r2SCAN+rVV10 run on Br3 Eu1 K1 (Cmcm) finished: effective DOS Nv (T = 300 K) = 2.8e+21 per cm³, splitting between the top valence band and the next same-spin band = 0.00 eV
PET-OMat-S (machine-learned potential) run on Al3 As1 Sb2 (Imm2) finished: lowest optical phonon frequency at Γ (imaginary shown as negative) = 65.47 1/cm, direction-averaged lattice contribution to the thermal conductivity at 300 K = 31.35 W m-1 K-1, average lattice thermal conductivity of the isotopically pure crystal at 300 K = 31.92 W m-1 K-1
HSE06 run on Ge1 In1 O6 W1 (P42nm) finished: largest sphere-integrated W moment magnitude = 0.42 μ_B
MGGAC run on Ag1 Al1 In1 Li1 S4 (I-4) finished: hole effective mass mh* harmonically averaged over directions = 1.742 m_e
r2SCAN + SOC run on Co1 Ge1 Ni1 (P63/mmc) finished: Co orbital moment for magnetization along the c axis = 0.060 μ_B, cobalt orbital moment m_orb for S ∥ a = 0.060 μ_B
r²SCAN run on Si2N2O (Cmc21), N vacancy (remark: v_N(+3) can rearrange into a lower defect; v_N can rearrange into a lower defect) finished: (+3/+1) level relative to the valence band maximum = -0.35 eV
optB86b-vdW run on Hf3 Se2 (I4/mmm) finished: V/N = 20.9 Å³/atom
r2SCAN + SOC run on Ac2MgCrO6 (P21/c) finished: Cr orbital moment for magnetization along the b axis = -0.007 μ_B
HSE06 run on O75W25 glass, O interstitial (remark: this method missed its lab check; a learned potential made the glass; only 3 of 6 sites gave a value) finished: standard deviation over sites of the vertical charge transition level above the VBM, charge -2 to -1 = 0.37 eV
r2SCAN+rVV10 with HSE06 band edges run on monoclinic MgV2O6(001)/cubic CdS(110) heterojunction finished: Ev(film) - Ev(substrate) = -1.23 eV, Ec(film) - Ec(substrate) = 0.64 eV
r²SCAN run on As1 Cs1 Pb1 (R3m) finished: V/N = 38.2 Å³/atom
r2SCAN+rVV10 run on Be1 Mg1 Te2 (Pmn21) finished: specific heat at constant volume at 298 K = 0.308 J/g·K
PET-OMAD-S (machine-learned potential) run on TaIr3Al2 (P4/mmm) finished: bulk modulus B0 = 245 GPa
HSE06 run on Cu2 La3 O8 Sr1 (Amm2) finished: computed Eg^dir = 0.85 eV
r²SCAN run on Al2 Mg1 Se4 (P-3m1) finished: bulk modulus B0 = 26 GPa
r2SCAN+rVV10 run on Cs1 Np1 S1 Se1 (P-3m1) finished: magnetic moment per atom = 1.00 μ_B/atom
r2SCAN+rVV10 run on Rb4 S4 Sn1 (P-43n) finished: computed band gap = 3.00 eV
r²SCAN run on Hf1 Pd6 Te1 (P4/mmm) finished: modulus of rigidity = 47.7 GPa, elastic modulus = 130 GPa, Poisson's ratio = 0.36, ρ_calc = 12 g/cc, inverse volume compressibility = 155 GPa, universal anisotropy = 0.38
r²SCAN run on krauskopfite (BaSi2O4(OH)2·2H2O) finished: 2p-projected electron count per O site in the occupied bands = 5.1, barycentre of the filled part of the O 2p band referenced to the valence band edge Ev = -2.60 eV
r²SCAN run on Ba1 Cu1 Ga3 (I4mm) (remark: metallic, and in good metals electrons carry most of the heat) finished: carrier thermal conductivity at 300 K according to the Wiedemann–Franz law = 31 W m-1 K-1, ratio of bulk modulus to shear modulus = 1.64, vl = 4.06 km/s, transverse sound velocity = 2.35 km/s, average sound velocity = 2.61 km/s, characteristic Debye temperature Θ = 280 K, κL,min = 0.63 W m-1 K-1
r2SCAN+rVV10 run on As1 Ba1 F1 Se2 (P-1) finished: density of states effective mass of holes = 5.0 m_e, effective DOS Nv (T = 300 K) = 2.8e+20 per cm³, energy spacing of the two uppermost valence bands = 0.02 eV
GGA-PBEsol run on Ga5 Sb3 Se3 (Pmm2) finished: lowest optical phonon frequency at Γ (imaginary shown as negative) = 35.71 1/cm
r2SCAN+rVV10 run on Br2 Cs7 H2 Sb1 (Imm2) finished: computed band gap = 1.04 eV
r2SCAN+U run on La15Cu16O45(BO3) (Cm) finished: V/N = 11.6 Å³/atom
r²SCAN run on B3 Be3 F4 Na1 O9 Sr3 (R3m), at 300 K finished: a-axis phonon thermal conductivity κph = 1.6 W m-1 K-1, κL,b = 1.6 W m-1 K-1, κ_lat (c axis) = 1.5 W m-1 K-1
r2SCAN+rVV10 run on ordered ZnSe0.2S0.8(1 0 1) surface (I-4m2) finished: surface energy per unit area = 0.76 J/m^2
r²SCAN run on Al1 Ca2 Ir2 Zn1 (Ibam) finished: intensity reflection coefficient at 450 nm = 56 %, intensity reflection coefficient at 550 nm = 59 %, intensity reflection coefficient at 633 nm = 62 %, intensity reflection coefficient at 650 nm = 62 %
r2SCAN+rVV10 run on Np1 Pb1 Rb2 S4 (P2/m) finished: hole mass 4° off the a-axis = 0.47 m_e, hole eff. mass (b direction) = 1.2 m_e, hole effective mass at 4° from the normal to the ab plane = 3.3 m_e
r2SCAN + SOC run on Ca2 Cu1 P3 Zn2 (P63/mmc), conduction-band electrons (remark: The undoped crystal's own electrons and holes change the coefficient by 10 μV/K or more up to 10¹⁹ per cm³ at 600 K and up to 10²⁰ at 900 K, and the second set's often at heavier doping and lower temperature too. Those values, of which some even have their sign reversed, hang on the gap, and on giving electrons and holes the same relaxation time. r2SCAN usually makes a gap too narrow. HSE06 gives these bands a gap of 0.88 eV) finished: thermopower at 300 K for a doping level of 1e+18 cm⁻³ = -567 uV/K, thermopower at 300 K for a doping level of 1e+19 cm⁻³ = -371 uV/K, thermopower at 300 K for a doping level of 1e+20 cm⁻³ = -194 uV/K, thermopower at 300 K for a doping level of 1e+21 cm⁻³ = -65 uV/K
GGA-PBEsol run on Ag4 In2 Zn1(1 0 0) surface (C2/m), 11.9 Å film (remark: doubtful) finished: DOS near EF (about ±0.2 eV) = 0.397 states/eV per atom
r2SCAN+U run on Bi1 Ca1 Ni1 O5 (P21/c) finished: magnitude of e²qQ/h at the Bi site = 233 MHz, highest nuclear quadrupole resonance frequency of bismuth = 36.6 MHz, electric field gradient Vzz at Ni = -13.6 ×10²¹ V/m², nickel electric field gradient (EFG) asymmetry parameter = 0.28, magnitude of e²qQ/h at the Ni site = 53.3 MHz, highest nuclear quadrupole resonance frequency of nickel = 27.0 MHz
r²SCAN run on LiMgCoMo3N6 (P-6c2) finished: computed band gap = 0.00 eV